Formula & Functional & Remark & Result \\
\hline
tetragonal CoSn2(100)/cubic HfO2(111) interface & r2SCAN+rVV10 & this method failed a lab check: work of separation & W_sep 0.427 J/m² \\
cubic CsCl(110)/cubic InP(110) interface & r2SCAN+rVV10 & - & W_sep 0.369 J/m²; shortest film–substrate distance 3.08 Å; dipole-induced potential shift at the interface -1.99 eV \\
orthorhombic SrRuO3(010)/tetragonal Ga2AsP(001) [zincblende (100)] interface & r2SCAN+rVV10 & this method failed a lab check: work of separation & W_sep 2.14 J/m² \\
delafossite PtCoO2(01-12)/tetragonal CdSnP2(100) interface & r2SCAN+rVV10 & this method failed a lab check: work of separation & W_sep 1.42 J/m² \\
tetragonal LiOH(001)/orthorhombic SrGd2O4(001) interface & r2SCAN+rVV10 & - & W_sep 0.710 J/m²; shortest film–substrate distance 1.60 Å; dipole-induced potential shift at the interface -1.57 eV \\
cubic LaZn(100)/tetragonal ZnGa2S4(100) interface & r2SCAN+rVV10 & this method failed a lab check: work of separation & W_sep 2.27 J/m² \\
cubic GaP(110)/cubic ZnS(110) interface & r2SCAN+rVV10 & - & W_sep 1.67 J/m²; shortest film–substrate distance 2.32 Å; dipole-induced potential shift at the interface 0.0397 eV \\
β-WP2(010)/tetragonal Cu2HgSiTe4(001) interface & r2SCAN+rVV10 & this method failed a lab check: work of separation & W_sep 0.59 J/m² \\
cubic HfW2(100)/kesterite Cu2ZnSnS4(100) interface & r2SCAN+rVV10 & this method failed a lab check: work of separation & W_sep 3.81 J/m² \\
zinc-blende BeTe(110)/tetragonal Ga2AsP(100) [zincblende (110)] interface & r2SCAN+rVV10 & - & W_sep 1.60 J/m²; shortest cross-interface distance d_min 2.14 Å; dipole-induced energy shift at the interface -0.14 eV \\
cubic CsH(100)/cubic Si(100) interface, lattice match 2 & r2SCAN+rVV10 & - & W_sep 0.289 J/m²; shortest film–substrate distance 3.49 Å; dipole-induced potential shift at the interface -1.63 eV \\
A15 Cr3Si(100)/fcc Pd(100) interface & r2SCAN+rVV10 & - & W_sep 4.53 J/m²; shortest film–substrate distance 2.35 Å; work function of Cr3Si minus that of Pd -0.259 eV \\
trigonal Ta2C(10-10)/tetragonal Ni3P(101) interface & r2SCAN+rVV10 & - & W_sep 4.79 J/m²; shortest film–substrate distance 1.97 Å; work function of Ta2C minus that of Ni3P -0.87 eV \\
W(110) bonded to C-terminated Ti3AlC(001) & r2SCAN+rVV10 & - & W_sep 4.77 J/m²; work of adhesion (capped at twice the metal surface energy) 4.77 J/m²; Young's contact angle 77.3 °; equilibrium interfacial distance d0 1.63 Å \\
fcc Pd(111)/tetragonal LaCuOSe(102) interface, lattice match 3 & r2SCAN+rVV10 & this method failed a lab check: work of separation & W_sep 1.72 J/m² \\
trigonal CaI2(0001)/A-type Nd2O3(0001) interface & r2SCAN+rVV10 & - & W_sep 0.23 J/m²; shortest film–substrate distance 3.43 Å; dipole-induced potential shift at the interface -0.27 eV \\
tetragonal ZrS(001)/rhombohedral RbSmSe2(11-20) interface & r2SCAN+rVV10 & this method failed a lab check: work of separation & W_sep 0.471 J/m² \\
fcc Cu(100)/orthorhombic BaNb2O6(010) interface & r2SCAN+rVV10 & this method failed a lab check: work of separation & W_sep 0.859 J/m² \\
monoclinic Al2Ge2O7(11-1)/orthorhombic YCuS2(100) interface & r2SCAN+rVV10 & - & W_sep 0.87 J/m²; shortest film–substrate distance 2.27 Å; dipole-induced potential shift at the interface 0.09 eV \\
I-43m Li3NbO4(110) on F-43m NbRuSb(110) & r2SCAN+rVV10 & - & W_sep 0.962 J/m²; shortest film–substrate distance 1.97 Å; dipole-induced potential shift at the interface -0.939 eV \\
β′-TaRu(110)/monoclinic AlGa3N4(010) [wurtzite (11-20)] interface & r2SCAN+rVV10 & this method failed a lab check: work of separation & W_sep 3.58 J/m² \\
orthorhombic Ag2SiO3(001)/rhombohedral B(10-11) interface & r2SCAN+rVV10 & - & W_sep 3.46 J/m²; shortest film–substrate distance 1.41 Å; dipole-induced potential shift at the interface -0.85 eV \\
cubic CuBr(111)B/hexagonal ZnS(0001)A [4H polytype] interface, lattice match 2 & r2SCAN+rVV10 & - & W_sep 1.35 J/m²; shortest film–substrate distance 2.16 Å; dipole-induced potential shift at the interface 0.296 eV \\
Cmc21 Rb2Se3(010) on R-3m NaInS2(10-14) & r2SCAN+rVV10 & - & W_sep 0.42 J/m²; shortest film–substrate distance 3.02 Å; dipole-induced potential shift at the interface -1.23 eV \\